DFT results

At the PET-MAD-S 1.6 (machine-learned potential) level, Lu2Ge2O5 (space group P-3m1) shows a volume of the unit cell of 143.1 Å³ and a number of atoms in the cell of 9.
According to SevenNet-l3i5 (machine-learned potential), Cu2ScN2I (space group I-4m2, no. 119) has a unit cell volume (12 atoms) of 174.8 Å³.
According to r²SCAN, K2CuVS4 (space group Fddd) has a unit cell volume (64 atoms) of 1592 Å³ and a volume per atom of 24.87 Å³.
At the PET-OMAD-S+D3(BJ) (machine-learned potential) level, WSeTe (space group P6_3mc, no. 186) shows a unit cell volume of 124.4 Å³ and a number of formula units Z of 2.
At the MACE-MPA-0 (machine-learned potential) level, Zr3Ru3Ir3Al2In (space group Imm2, no. 44) shows a volume of the unit cell (Z = 2) of 389.1 Å³.
At the MACE-MPA-0 (machine-learned potential) level, CuGaSeTe (space group Cc) shows a unit cell volume (Z = 4) of 406.7 Å³.
At the PBEsol level, CaMg3La2Pt4 (space group C222, no. 21) shows a unit cell volume of 432.9 Å³, a number of formula units Z of 2 and a volume per atom of 21.64 Å³.
At the EAM (force field) level, Co2Pt2Ni3 (space group R3m, no. 160) shows a unit-cell volume (hexagonal axes, Z = 3) of 253.2 Å³.
According to PET-OMAD-S (machine-learned potential), Ta5Ge3 (space group I4/mcm) has a cell volume V of 520.8 Å³, a number of atoms in the cell of 32 and a volume per atom of 16.28 Å³.
At the r²SCAN level, KThReN4 (space group P2_1/m, no. 11) shows a conventional cell volume of 290.4 Å³ and a number of atoms in the cell of 14.
According to r²SCAN, LiThCu2P2 (space group P-3m1, no. 164) has a unit cell volume (Z = 1) of 96.54 Å³.
At the PET-MAD-S 1.6+D3(BJ) (machine-learned potential) level, SrCaIn2Al2Te4Se4 (space group P2, no. 3) shows a cell volume (14 atoms) of 426.9 Å³.